Computed values

We ran DFT-r2SCAN on Ca₃PtBi₂ in Pnma, No. 62 and found that its formation enthalpy is -1.00 eV/atom.
We ran DFT-r2SCAN on Ni₂Ru₂Ir in P2₁/m, No. 11 and found that its unscreened intraband plasma energy is 3.57 eV, its lowest bare plasma energy over all polarisations is 2.99 eV, its plasmonic figure of merit −ε′/ε″ at 633 nm is 0.31, its solar absorptance at zero transmittance is 27 %, its T_lum (film thickness 10 nm) is 9 % and its width of the hyperbolic region is 0.00 eV.
We ran DFT-r2SCAN on ordered Y₂ZnIn₀.₅Al₀.₅ in R3̄m, No. 166 (remark: metallic, and in good metals electrons carry most of the heat) and found that its electron thermal conductivity k_e at 300 K (WF law) is 14 W/(m K), its B/G ratio is 1.62, its longitudinal wave velocity is 4.67 km/s, its shear sound velocity is 2.72 km/s, its mean sound velocity v_m is 3.01 km/s, its Debye temperature T_D is 311 K and its minimal lattice thermal conductivity (k_min) is 0.68 W/(m K).
When CoIn₂Te₄ in I4̄2m, No. 121 is calculated with r2SCAN+rVV10, the energy above the hull (EAH) is 43 meV/atom, the crystal binding energy relative to isolated atoms is 3.20 eV/atom, the density is 5.72 g/cc and the formation energy E_f calculated with spin–orbit coupling (SOC) is -0.293 eV/atom.
When the point defect B_Si in sinoite (disilicon dinitride oxide) is calculated with DFT-HSE06, the net spin moment at charge +1 is 2 μB, the net spin moment at charge 0 is 1 μB and the net spin moment at charge -1 is 0 μB.
When MgV5O10 in P1 is calculated with r2SCAN+U, the 11 component of the elastic stiffness tensor in Voigt notation is 174 GPa, the 12 component of the elastic stiffness tensor in Voigt notation is 116 GPa, the 13 component of the elastic stiffness tensor in Voigt notation is 120 GPa, the 22 component of the elastic stiffness tensor in Voigt notation is 259 GPa, the 23 component of the elastic stiffness tensor in Voigt notation is 111 GPa and the 33 component of the elastic stiffness tensor in Voigt notation is 303 GPa.
We ran r2SCAN with HSE06 band edges on the point defect V_P in CdSiAsP in Cc, No. 9 (at the allowed chemical potentials that minimize its formation energy) (remark: further charges may be stable) and found that its formation energy with the Fermi level at midgap is 2.15 eV.
We ran DFT-r2SCAN on ordered Hf₀.₅Zr₀.₅Re₂ in F4̄3m, No. 216 and found that its electronic density of states near the Fermi level (within about 0.2 eV) is 1.008 states/eV per atom, its directionally averaged bare plasma frequency is 5.651 eV and its direction-averaged ρλ is 7.287 10⁻¹⁶ Ω m².
We ran r2SCAN+rVV10 shifted to the HSE06 gap on Na₂Pb₂US₆ in C2/m, No. 12 and found that its calculated absorption onset energy minus bandgap is 0.53 eV, its direct-transition absorption onset at α = 10 × 10⁴ cm⁻¹ is 2.63 eV, its optical absorption coefficient for vertical transitions at a wavelength of 589 nm is 0.15 per μm and its η_max of an ideal 0.5 μm thick solar cell (direct transitions only) is 12.5 %.
When FeSbTe in P2₁/c, No. 14 is calculated with DFT-r2SCAN, the formation enthalpy is -0.01 eV/atom.
When 15R-zinc monosulfide in R3m, No. 160 is calculated with DFT-r2SCAN, the effective mass of electrons is 0.20 m_0. In experiments on ZnS (phase not stated), the electron mass is 0.28 m_e (at Γ).
When SrInBi4 in Cmcm is calculated with r2SCAN+rVV10, the Re(ε) at 633 nm is -16 and the ε_2 at 633 nm is 19.
We ran r2SCAN+rVV10 on Tl₂SrPaBr₈ in P2/m, No. 10 and found that its opposite-spin valence band edge below the VBM is 1.27 eV and its width of the fully spin-polarized energy window above the CBM is 0.48 eV.
When Zr₄InSnC₂ in P6̄m2, No. 187 is calculated with PBEsol with spin–orbit coupling, the relative increase in electrical resistivity with temperature at 300 K is 0.39 % per K, the ρ(77 K) is 2.7 μΩ·cm, the resistivity of a 8 nm nanowire along the most favorable of the three axes at 300 K is 27 μΩ·cm, the electronic mean free path λ at T = 300 K weighted by contribution to the current is 11 nm, the τ_Drude (300 K) is 18 fs and the electron thermal conductivity k_e at 300 K (WF law) is 37 W/(m K).
When Al2S2ICl in Cm is calculated with r2SCAN+rVV10 shifted to the HSE06 gap, the n (λ = 589 nm, E at 53° to a) is 1.96, the refractive index n along [010] at λ = 589 nm is 2.03 and the refractive index n for 589 nm light polarised at 28° to the c axis is 2.10.
When ordered Sn₃AsSe₁.₅S₀.₅ in C2/m, No. 12 is calculated with r2SCAN+rVV10, the Re(ε) at 633 nm is 15 and the ε_2 at 633 nm is 49.
We ran MACE-MPA-0 (machine-learned potential) on Ag₂In₄Ni₂Bi₃Sb in C2, No. 5 (remark: doubtful: the cells may differ in a second way, such as a distortion that only some of them made, so their differences needn't come from the stated change) and found that its highest Gamma-point phonon wavenumber of the calculated cell is 142.2 cm^-1.
When ordered BaGeAs₀.₅P₁.₅ in C2, No. 5 (-0.8% [001] uniaxial strain) is calculated with M11, the calculated VBM–CBM gap is 4.67 eV.
When MnPtAl in P6₃/mmc, No. 194 is calculated with r2SCAN with spin–orbit coupling, the μ₀M_spin is 1.04 T.
When Ga₂Se₂S in Cc, No. 9 is calculated with DFT-r2SCAN, the frequency ω of the strongest infrared-active mode is 391 cm^-1, the absolute infrared intensity of the most intense band is 261 km/mol, the total infrared intensity is 1217 km/mol and the highest polar longitudinal optical phonon frequency is 415 cm^-1.
When Sb₃AsTe₆ in Cm, No. 8 is calculated with DFT-HSE06, the calculated smallest direct band-gap energy E_g,dir is 0.58 eV.
We ran DFT-r2SCAN on Li₅Ce₃S₈ in R3̄m, No. 166 and found that its Ce 5d electron count per atom (filled states) is 2.1, its Ce 4f electron count per atom (filled states) is 1.0, its normalized first moment of the occupied Ce 4f projected density of states about E_F is -1.26 eV, its S 3p electron count per atom (filled states) is 4.8 and its normalized first moment of the occupied S 3p projected density of states about E_F is -2.47 eV.
We ran r2SCAN with HSE06 band edges on the point defect Cuᵢ in CuBS₂ in I4̄2d, No. 122 (at the allowed chemical potentials that minimize its formation energy) and found that its formation energy with the Fermi level at midgap is 3.13 eV.
We ran DFT-r2SCAN on Zr₄ZnSi in P4/mcc, No. 124 and found that its imaginary part of the interband dielectric function at 3 eV is 13 and its imaginary part of the interband dielectric function at 5 eV is 8.1.
When 1H-CaAlSi is calculated with DFT-r2SCAN, the high-frequency edge of the phonon DOS is 459 cm^-1, the arithmetic mean of the phonon frequencies is 221 cm^-1, the Debye temperature from the mean lattice vibrational frequency is 425 K, the widest phononic band gap is 16 cm^-1, the vibrational energy at 0 K is 41.2 meV/atom and the constant-volume specific heat capacity at 298 K is 0.702 J/g·K.
When Nb₂RuMo in Pmmm, No. 47 is calculated with vdW-DF2, the frequency of the lowest Γ-point optical mode (negative values denote imaginary frequencies) is 87.80 cm^-1.
When holes in Zr2SbP in P63/mmc is calculated with HSE06 with spin–orbit coupling, the thermoelectric power (TEP) at 300 K with doping of 1e+18 per cubic centimetre is -23 uV/K, the thermoelectric power (TEP) at 300 K with doping of 1e+19 per cubic centimetre is -23 uV/K, the thermoelectric power (TEP) at 300 K with doping of 1e+20 per cubic centimetre is -23 uV/K and the thermoelectric power (TEP) at 300 K with doping of 1e+21 per cubic centimetre is 10 uV/K.
When SrMgRhZn₂ in P4/mmm, No. 123 is calculated with DFT-r2SCAN, the mean Bader effective charge Q_B of Sr is 1.38 e, the mean Bader effective charge Q_B of Mg is 1.24 e, the mean Bader effective charge Q_B of Rh is -2.20 e and the mean Bader effective charge Q_B of Zn is -0.21 e.
We ran r2SCAN+rVV10 on AuSb₂Xe₂F₁₂ in P1̄, No. 2 and found that its 11 component of the elastic stiffness tensor in Voigt notation is 24.9 GPa, its 12 component of the elastic stiffness tensor in Voigt notation is 16.8 GPa, its 13 component of the elastic stiffness tensor in Voigt notation is 8.2 GPa, its 22 component of the elastic stiffness tensor in Voigt notation is 31.3 GPa, its 23 component of the elastic stiffness tensor in Voigt notation is 8.7 GPa and its 33 component of the elastic stiffness tensor in Voigt notation is 30.1 GPa.
When CaPt2Al2 in P4/nmm is calculated with DFT-r2SCAN, the unscreened intraband plasma energy is 4.10 eV, the lowest bare plasma energy over all polarisations is 3.34 eV, the energy of the lowest-lying plasmon is 14.33 eV, the plasmonic figure of merit −ε′/ε″ at 633 nm is 0.96, the solar absorptance at zero transmittance is 31 % and the T_lum (film thickness 10 nm) is 34 %.
We ran DFT-r2SCAN on HfNb₃Sn₂C₂ in P3m1, No. 156 and found that its intraband plasma frequency is 4.83 eV, its rms Fermi velocity ⟨v_F²⟩^(1/2) is 5.23 ×10⁵ m/s, its resistivity–mean free path product (ρλ) is 13.2 ×10⁻¹⁶ Ω m², its plasma frequency along the direction where it is lowest is 2.80 eV, its maximum Drude plasma frequency is 5.57 eV and its ρλ product along the best axis is 10.3 ×10⁻¹⁶ Ω m².
We ran DFT-HSE06 on the point defect V_Se in As₂SeS₂ in P2₁/c, No. 14 (remark: further charges may be stable) and found that its transition level (+2/0) above E_v is 0.77 eV, its transition level (+2/0) below E_c is 1.02 eV, its acceptor level (0/-1) above E_v is 1.44 eV and its acceptor level (0/-1) below E_c is 0.35 eV.